DFT results

CaTi2SnO6 in P2_1/m, spin-restricted by r2SCAN -> bulk modulus 170 GPa
Cu2MnGeTe2S2 in C2 by r2SCAN -> isochoric specific heat at 298 K 0.326 J/(g K)
C7H6FNO in P21/c by r2SCAN+rVV10 -> gap slope with pressure -214 meV/GPa, calculated gap slope with log volume 2.40 eV, calculated least direct gap slope with log volume 2.89 eV, hydrostatic bulk modulus 11.2 GPa
Ti4GeV2O15 in C2/c by Meep, on r2SCAN+U with the gap of HSE06 -> wire-grid extinction ratio at 248 nm 45.6 dB, wire-grid transmittance at 248 nm 39 %